Simulation summary

FeGa2 (Fmmm); r²SCAN; formation energy per atom 0.01 eV per atom
MgIr3B4 (P63/m); r²SCAN+rVV10; formation energy per atom -0.33 eV per atom
LaCo2B2C (I4/mmm); r²SCAN; formation energy per atom -0.29 eV per atom
orthorhombic CaB2O4 (Ama2); GGA-PBE; formation energy per atom -2.67 eV per atom; vs observed: CaB2O4 (Pbcn): formation enthalpy -2030.9 kJ/mol, or -3.007 eV/atom (single crystal, 298 K)
rhombohedral Ir5Pt4B (R3m); r²SCAN; formation energy per atom -0.02 eV per atom
tetragonal UIrPtGaSi (P4/nmm); r²SCAN; formation energy per atom -0.95 eV per atom
YBi2O3Cl3 (P21/m); r²SCAN+rVV10; formation energy per atom -2.19 eV per atom
Ca2BN2I (R-3m); r²SCAN; formation energy per atom -1.49 eV per atom